Simulation summary

r2SCAN+rVV10 predicts that m-GaTe (at T = 300 K) has a median free path (heat carriers) of 66 nm, a median speed (heat carriers) of 1.6 km/s and a median lifetime (heat carriers) of 39 ps.
r2SCAN+rVV10 gives Zn2Sn2Sb3P [C2, #5] (at T = 300 K) a median free path (heat carriers) of 180 nm, a median speed (heat carriers) of 2.0 km/s and a median lifetime (heat carriers) of 85 ps.
r2SCAN+rVV10 predicts that PtP2O6F2 [P-3, #147] (at T = 600 K) has a median free path (heat carriers) of 22 nm, a median speed (heat carriers) of 3.1 km/s and a median lifetime (heat carriers) of 7.3 ps.
r2SCAN gives SrMoO4 [Cmcm] (at 300 K) a median free path (heat carriers) of 12 nm, a median speed (heat carriers) of 2.9 km/s and a median lifetime (heat carriers) of 4.1 ps.
r2SCAN+rVV10 predicts that PtGeS3 [C2/m, #12] (at T = 300 K) has a median free path (heat carriers) of 90 nm, a median speed (heat carriers) of 2.8 km/s and a median lifetime (heat carriers) of 27 ps.
r2SCAN gives ordered Sr0.5Ca0.5O [R-3m, #166] (at T = 600 K) a median free path (heat carriers) of 13 nm, a median speed (heat carriers) of 3.4 km/s and a median lifetime (heat carriers) of 3.6 ps.
r2SCAN predicts that alpha-BaZrF6 (at T = 300 K) has a median free path (heat carriers) of 4.7 nm, a median speed (heat carriers) of 1.8 km/s and a median lifetime (heat carriers) of 2.7 ps.
r2SCAN+U+rVV10 gives NiMn2O8 [P-3] (at 300 K) a median free path (heat carriers) of 19 nm, a median speed (heat carriers) of 2.6 km/s and a median lifetime (heat carriers) of 6.4 ps.
r2SCAN gives Mg2GaCr3S8 [R-3m, #166] (at T = 600 K) a median free path (heat carriers) of 51 nm, a median speed (heat carriers) of 3.4 km/s and a median lifetime (heat carriers) of 14 ps.
r2SCAN+rVV10 gives MgMnGa4Se8 [P-4, #81] (at T = 300 K) a median free path (heat carriers) of 91 nm, a median speed (heat carriers) of 2.1 km/s and a median lifetime (heat carriers) of 39 ps.
r2SCAN predicts that Gd6IrO12 [R-3, #148] (at T = 600 K) has a median free path (heat carriers) of 24 nm, a median speed (heat carriers) of 2.7 km/s and a median lifetime (heat carriers) of 7.4 ps.
r2SCAN gives MgGeF6 [R-3] (at 300 K) a median free path (heat carriers) of 28 nm, a median speed (heat carriers) of 3.1 km/s and a median lifetime (heat carriers) of 8.3 ps.
r2SCAN predicts that D03 FeCo3 (at T = 300 K) has a median free path (heat carriers) of 27 nm, a median speed (heat carriers) of 2.5 km/s and a median lifetime (heat carriers) of 11 ps.
r2SCAN gives AgBi2RhO6 [R3, #146] (at T = 300 K) a median free path (heat carriers) of 7.0 nm, a median speed (heat carriers) of 1.8 km/s and a median lifetime (heat carriers) of 3.7 ps.
r2SCAN gives chalcopyrite AgAlS2 [I-42d, #122] (at T = 300 K) a median free path (heat carriers) of 11 nm, a median speed (heat carriers) of 1.7 km/s and a median lifetime (heat carriers) of 7.2 ps.
r2SCAN gives half-Heusler HfPdSn (at T = 600 K) a median free path (heat carriers) of 28 nm, a median speed (heat carriers) of 2.3 km/s and a median lifetime (heat carriers) of 8.8 ps.